Computed values

Q: What does r²SCAN+rVV10 give for Ga₂InTe₃ [C2/m, no. 12]?
A: The dn_avg/dP is 137.19 10⁻³ per GPa, the max. AOFM for longitudinal acoustic waves is 2673.77 10⁻¹⁵ s³/kg and the maximum n⁷p²/(ρv) for Brillouin scattering is 27206 10⁻⁹ m² s/kg.